Calculated properties

1. Bi2Se4Cl7 (space group P-1, #2): r2SCAN+rVV10 energy above the convex hull 4 meV/atom, cohesive energy 2.74 eV/atom, mass density 4.44 g cm⁻³, formation energy per atom including spin-orbit coupling -0.745 eV/atom
2. marcasite-type ruthenium diphosphide, holes: r2SCAN + SOC (remark: The undoped crystal's own electrons and holes change the coefficient by 10 μV/K or more up to 10¹⁸ per cm³ at 600 K and up to 10¹⁹ at 900 K, and the second set's often at heavier doping and lower temperature too. Those values hang on the gap, and on giving electrons and holes the same relaxation time. r2SCAN usually makes a gap too narrow. HSE06 gives these bands a gap of 1.05 eV) (S²σ/τ)_max at T = 300 K subject to abs(S) ≥ 100 μV/K 17 ×10¹⁰ W/(m K² s)